Calculated properties

Q: What does DFT (r2SCAN) give for MgTiPd₆ (P4/mmm)?
A: The unscreened plasma energy of the conduction electrons is 4.51 eV, the smallest eigenvalue of the unscreened plasma frequency tensor is 3.74 eV, the lowest volume plasmon energy Ep is 8.63 eV, the plasmonic quality factor −ε1/ε2 at 633 nm is 0.10, the solar absorptivity of the opaque material is 38 % and the luminous transmittance of a 10 nm thick film is 13 %.

Task: estimate the DFT (r2SCAN) result for Y₈Ge₃SeS₄ (R3̄m).
Answer: unscreened plasma energy of the conduction electrons 3.64 eV, lowest volume plasmon energy Ep 16.52 eV, solar absorptivity of the opaque material 62 %, luminous transmittance of a 10 nm thick film 46 %, width of the photon-energy range with hyperbolic dispersion 0.00 eV and average interband dielectric loss factor ε″ over the 800–2500 nm band 5.7

Q: What does DFT (r2SCAN) give for Ti₂NbZn₃ (P4/mmm)?
A: The unscreened plasma energy of the conduction electrons is 4.73 eV, the smallest eigenvalue of the unscreened plasma frequency tensor is 3.13 eV, the lowest volume plasmon energy Ep is 15.57 eV, the solar absorptivity of the opaque material is 43 %, the luminous transmittance of a 10 nm thick film is 24 % and the width of the photon-energy range with hyperbolic dispersion is 0.00 eV.

Task: estimate the DFT (r2SCAN) result for Nb4CuC2S (P-6m2).
Answer: unscreened plasma energy of the conduction electrons 3.21 eV, smallest eigenvalue of the unscreened plasma frequency tensor 2.95 eV, lowest volume plasmon energy Ep 21.50 eV, plasmonic quality factor −ε1/ε2 at 633 nm 0.10, solar absorptivity of the opaque material 40 % and luminous transmittance of a 10 nm thick film 26 %

Q: What does DFT (r2SCAN) give for La₂RuAl₃ (P6₃/mmc)?
A: The unscreened plasma energy of the conduction electrons is 2.77 eV, the smallest eigenvalue of the unscreened plasma frequency tensor is 2.26 eV, the lowest volume plasmon energy Ep is 13.66 eV, the solar absorptivity of the opaque material is 42 %, the luminous transmittance of a 10 nm thick film is 17 % and the width of the photon-energy range with hyperbolic dispersion is 0.00 eV.

Q: What does DFT (r2SCAN) give for LaCu₂In₂ (C2/m)?
A: The unscreened plasma energy of the conduction electrons is 4.42 eV, the smallest eigenvalue of the unscreened plasma frequency tensor is 4.08 eV, the lowest volume plasmon energy Ep is 12.27 eV, the plasmonic quality factor −ε1/ε2 at 633 nm is 0.12, the solar absorptivity of the opaque material is 41 % and the luminous transmittance of a 10 nm thick film is 26 %.

Task: estimate the DFT (r2SCAN) result for PdPt₆Cu₅ (P2/m).
Answer: unscreened plasma energy of the conduction electrons 5.16 eV, smallest eigenvalue of the unscreened plasma frequency tensor 4.24 eV, plasmonic quality factor −ε1/ε2 at 633 nm 0.80, solar absorptivity of the opaque material 27 %, luminous transmittance of a 10 nm thick film 24 % and width of the photon-energy range with hyperbolic dispersion 0.00 eV

Task: estimate the DFT (r2SCAN) result for LaNiAl₆ (P4/mmm).
Answer: unscreened plasma energy of the conduction electrons 4.20 eV, smallest eigenvalue of the unscreened plasma frequency tensor 3.60 eV, lowest volume plasmon energy Ep 14.55 eV, solar absorptivity of the opaque material 41 %, luminous transmittance of a 10 nm thick film 18 % and width of the photon-energy range with hyperbolic dispersion 0.00 eV

Task: estimate the DFT (r2SCAN) result for Cu₃Ag₄ (I4/mmm).
Answer: unscreened plasma energy of the conduction electrons 8.57 eV, smallest eigenvalue of the unscreened plasma frequency tensor 8.06 eV, plasmonic quality factor −ε1/ε2 at 633 nm 4.5, solar absorptivity of the opaque material 15 %, luminous transmittance of a 10 nm thick film 52 % and width of the photon-energy range with hyperbolic dispersion 0.00 eV

Q: What does DFT (r2SCAN) give for Ba₄Ag₅Au₂ (P2/m)?
A: The unscreened plasma energy of the conduction electrons is 2.43 eV, the smallest eigenvalue of the unscreened plasma frequency tensor is 2.08 eV, the lowest volume plasmon energy Ep is 8.33 eV, the plasmonic quality factor −ε1/ε2 at 633 nm is 0.41, the solar absorptivity of the opaque material is 45 % and the luminous transmittance of a 10 nm thick film is 41 %.

Task: estimate the DFT (r2SCAN) result for VW₈Mo₄ (R3̄m).
Answer: unscreened plasma energy of the conduction electrons 6.37 eV, smallest eigenvalue of the unscreened plasma frequency tensor 6.12 eV, lowest volume plasmon energy Ep 15.75 eV, solar absorptivity of the opaque material 37 %, luminous transmittance of a 10 nm thick film 18 % and width of the photon-energy range with hyperbolic dispersion 0.00 eV

Q: What does DFT (r2SCAN) give for ScCu₈Au₃ (P3m1)?
A: The unscreened plasma energy of the conduction electrons is 4.32 eV, the smallest eigenvalue of the unscreened plasma frequency tensor is 4.09 eV, the plasmonic quality factor −ε1/ε2 at 633 nm is 0.45, the solar absorptivity of the opaque material is 31 %, the luminous transmittance of a 10 nm thick film is 26 % and the width of the photon-energy range with hyperbolic dispersion is 0.00 eV.

Task: estimate the DFT (r2SCAN) result for Ti2NbGe (P4/mmm).
Answer: unscreened plasma energy of the conduction electrons 4.18 eV, smallest eigenvalue of the unscreened plasma frequency tensor 3.59 eV, lowest volume plasmon energy Ep 18.82 eV, solar absorptivity of the opaque material 41 %, luminous transmittance of a 10 nm thick film 19 % and width of the photon-energy range with hyperbolic dispersion 0.00 eV

Q: What does DFT (r2SCAN) give for SrMg₂PtGe (I4mm)?
A: The unscreened plasma energy of the conduction electrons is 4.49 eV, the smallest eigenvalue of the unscreened plasma frequency tensor is 3.32 eV, the lowest volume plasmon energy Ep is 11.40 eV, the plasmonic quality factor −ε1/ε2 at 633 nm is 0.05, the solar absorptivity of the opaque material is 45 % and the luminous transmittance of a 10 nm thick film is 29 %.

Q: What does r2SCAN+rVV10 give for Ba4AuBi2 (R-3m)?
A: The unscreened plasma energy of the conduction electrons is 1.96 eV, the lowest volume plasmon energy Ep is 9.08 eV, the solar absorptivity of the opaque material is 64 %, the luminous transmittance of a 10 nm thick film is 33 %, the width of the photon-energy range with hyperbolic dispersion is 0.00 eV and the average interband dielectric loss factor ε″ over the 800–2500 nm band is 6.3.

Task: estimate the DFT (r2SCAN) result for Sc3Hf2NbN6 (C2/m).
Answer: unscreened plasma energy of the conduction electrons 5.17 eV, smallest eigenvalue of the unscreened plasma frequency tensor 4.51 eV, lowest volume plasmon energy Ep 14.87 eV, plasmonic quality factor −ε1/ε2 at 633 nm 1.9, solar absorptivity of the opaque material 35 % and luminous transmittance of a 10 nm thick film 67 %

Q: What does DFT (r2SCAN) give for Sr₂Ni₄SnSb₃ (P4̄m2)?
A: The unscreened plasma energy of the conduction electrons is 4.30 eV, the smallest eigenvalue of the unscreened plasma frequency tensor is 3.14 eV, the lowest volume plasmon energy Ep is 14.09 eV, the plasmonic quality factor −ε1/ε2 at 633 nm is 0.33, the solar absorptivity of the opaque material is 45 % and the luminous transmittance of a 10 nm thick film is 48 %.

Task: estimate the DFT (r2SCAN) result for Y₈CSe₄S₃ (R3̄m).
Answer: unscreened plasma energy of the conduction electrons 2.95 eV, smallest eigenvalue of the unscreened plasma frequency tensor 2.57 eV, lowest volume plasmon energy Ep 2.33 eV, transparency bandwidth above the plasmon resonance 0.00 eV, plasmonic quality factor −ε1/ε2 at 633 nm 0.65 and solar absorptivity of the opaque material 49 %

Task: estimate the DFT (r2SCAN) result for LaNiRhGaSb (P4/nmm).
Answer: unscreened plasma energy of the conduction electrons 3.47 eV, smallest eigenvalue of the unscreened plasma frequency tensor 2.60 eV, lowest volume plasmon energy Ep 13.89 eV, solar absorptivity of the opaque material 45 %, luminous transmittance of a 10 nm thick film 32 % and width of the photon-energy range with hyperbolic dispersion 0.00 eV

Task: estimate the DFT (r2SCAN) result for ScPd₆Sb₂ (C2/m).
Answer: unscreened plasma energy of the conduction electrons 4.09 eV, smallest eigenvalue of the unscreened plasma frequency tensor 3.78 eV, plasmonic quality factor −ε1/ε2 at 633 nm 0.07, solar absorptivity of the opaque material 43 %, luminous transmittance of a 10 nm thick film 31 % and width of the photon-energy range with hyperbolic dispersion 0.00 eV

Task: estimate the DFT (r2SCAN) result for MgGa₄Al (P6̄m2).
Answer: unscreened plasma energy of the conduction electrons 6.58 eV, smallest eigenvalue of the unscreened plasma frequency tensor 5.65 eV, lowest volume plasmon energy Ep 13.96 eV, plasmonic quality factor −ε1/ε2 at 633 nm 0.54, solar absorptivity of the opaque material 23 % and luminous transmittance of a 10 nm thick film 7 %

Task: estimate the DFT (r2SCAN) result for NbVNiIr (Pmmm).
Answer: unscreened plasma energy of the conduction electrons 5.05 eV, smallest eigenvalue of the unscreened plasma frequency tensor 4.42 eV, lowest volume plasmon energy Ep 13.98 eV, plasmonic quality factor −ε1/ε2 at 633 nm 0.08, solar absorptivity of the opaque material 35 % and luminous transmittance of a 10 nm thick film 14 %

Q: What does DFT (r2SCAN) give for Y₂AgIn₂ (Amm2)?
A: The unscreened plasma energy of the conduction electrons is 3.90 eV, the smallest eigenvalue of the unscreened plasma frequency tensor is 3.34 eV, the lowest volume plasmon energy Ep is 12.19 eV, the solar absorptivity of the opaque material is 46 %, the luminous transmittance of a 10 nm thick film is 31 % and the width of the photon-energy range with hyperbolic dispersion is 0.00 eV.

Q: What does DFT (r2SCAN) give for Y₂Ru₂Ir₃B₄ (Fmmm)?
A: The unscreened plasma energy of the conduction electrons is 3.11 eV, the smallest eigenvalue of the unscreened plasma frequency tensor is 2.81 eV, the lowest volume plasmon energy Ep is 19.87 eV, the solar absorptivity of the opaque material is 48 %, the luminous transmittance of a 10 nm thick film is 25 % and the width of the photon-energy range with hyperbolic dispersion is 0.00 eV.